Simulation summary

HgZn3S3Se (space group P3m1) | DFT-PBEsol | calculated bandgap: 0.8 eV
Bi₃AgTe₅ (space group C2/m, monoclinic) | r2SCAN+rVV10 | mean atomic volume: 33 Å³ per atom